DFT results

1. SmPdIn (space group P-62m): r²SCAN free-carrier plasma frequency 3.53 eV, root mean square (RMS) electron velocity on the Fermi surface 3.21 ×10⁵ m/s, bulk resistivity × electron mean free path 17.1 ×10⁻¹⁶ Ω m², ωp,min 2.90 eV, maximum plasma energy ħω_p 4.53 eV, product of resistivity and electron mean free path along the most favourable axis 10.4 ×10⁻¹⁶ Ω m²